Calculated properties

## Ca2ZrO4 (No. 55), Ca-site Pm (PmCa)
r²SCAN with HSE06 band edges results
remark: further charges may be stable
unpaired electrons outside 4f shells (charge +1): 0.00
unpaired electrons outside 4f shells (charge 0): 1

## BeAl2SiN4 (No. 121), Al-site Tm (TmAl)
r²SCAN with HSE06 band edges results
unpaired electrons outside 4f shells (charge +1): 1
unpaired electrons outside 4f shells (charge 0): 0.00